Simulation summary

InGeAsS [No. 156], at T = 600 K by r2SCAN+rVV10 => κ_L 6.5 W/m-K, isotopically pure lattice thermal conductivity 6.6 W/m-K, κ_ph with boundary scattering for 100 nm grains 4.4 W/m-K, phonon thermal diffusivity 4.0 mm²/s, isochoric heat capacity Cv 1.61 MJ/(m³ K), heat-capacity-weighted anharmonic linewidth (% of frequency) 1.5
Ba2GeTe5 [No. 8], at T = 300 K by r2SCAN+rVV10 => κ_L 0.39 W/m-K, isotopically pure lattice thermal conductivity 0.39 W/m-K, κ_ph with boundary scattering for 100 nm grains 0.35 W/m-K, phonon thermal diffusivity 0.36 mm²/s, isochoric heat capacity Cv 1.07 MJ/(m³ K), heat-capacity-weighted anharmonic linewidth (% of frequency) 6.8
LaSiF7 [No. 14], at T = 300 K by r2SCAN => lattice thermal conductivity along the a axis 1.6 W/m-K, κ_L along b 1.7 W/m-K, κ_ph ∥ c 1.8 W/m-K
AgK2P [No. 63], at T = 300 K by r2SCAN+rVV10 => κ_L 1.9 W/m-K, isotopically pure lattice thermal conductivity 1.9 W/m-K, κ_ph with boundary scattering for 100 nm grains 1.6 W/m-K, phonon thermal diffusivity 1.3 mm²/s, isochoric heat capacity Cv 1.45 MJ/(m³ K), heat-capacity-weighted anharmonic linewidth (% of frequency) 2.7
IrSbS4 [No. 12], at T = 300 K by r2SCAN+rVV10 => lattice thermal conductivity along the a axis 11 W/m-K, κ_L along b 43 W/m-K, κ_ph ∥ c 44 W/m-K
Ca2GeO4 [No. 62], at T = 300 K by r2SCAN => lattice thermal conductivity along the a axis 5.1 W/m-K, κ_L along b 8.0 W/m-K, κ_ph ∥ c 8.1 W/m-K [observed: Ca2GeO4 (cunyite, Pnma): thermal conductivity 0.03 W/(cm K) (298 K, Cr4+-doped laser crystal)]
Sr2MgB2O6 [No. 12], at T = 300 K by r2SCAN => κ_L 4.5 W/m-K, isotopically pure lattice thermal conductivity 4.6 W/m-K, κ_ph with boundary scattering for 100 nm grains 3.4 W/m-K, phonon thermal diffusivity 1.8 mm²/s, isochoric heat capacity Cv 2.48 MJ/(m³ K), heat-capacity-weighted anharmonic linewidth (% of frequency) 2.2
ZrMnLa2S6 [No. 14], at T = 600 K by r2SCAN => lattice thermal conductivity along the a axis 0.84 W/m-K, κ_L along b 0.96 W/m-K, κ_ph ∥ c 0.89 W/m-K